Computed values

Ge₂Si in No. 141 (+2% biaxial strain in the (001) plane) was studied in LAK, where its mean atomic volume equals 23.4 Å^3/atom.